First-principles data

Si36.36N18.18O45.45 glass, Ir at the Si position, site-averaged
functional: hybrid DFT (HSE06)
remark: this method missed its lab check in oxides; a learned potential made the glass; HSE06 spreads holes too much in silica
ε_vert(+1→0) − E_VBM: 2.01 eV
vertical charge transition level below the CBM, charge +1 to 0: 3.44 eV
ε_vert(0→-1) − E_VBM: 3.66 eV
vertical charge transition level below the CBM, charge 0 to -1: 1.79 eV
ε_vert(-1→0) − E_VBM: 1.56 eV
vertical charge transition level below the CBM, charge -1 to 0: 3.89 eV

tetragonal CaPd5Ge (P4/mmm)
functional: phonons alone in r2SCAN, at 300 K
electron MFP at 300 K from r²SCAN: 25.5 nm

tetragonal ordered Mg0.5Cd0.5O (I-42d)
functional: DFT (r2SCAN)
C13: 107.8 GPa
C33: 126.7 GPa
C44: 54.98 GPa
polycrystalline Poisson's ratio ν (Hill average): 0.375
speed of sound (longitudinal, polycrystalline): 5.646 km/s
polycrystalline shear wave velocity: 2.524 km/s

rhombohedral Cd3HgS2Se2 (R3m), shear strain of +3.38% between the [0001] and [11-20] directions
functional: PET-OMat-S (machine-learned potential)
lowest zone-centre optic mode frequency (negative when imaginary): 22.49 cm⁻¹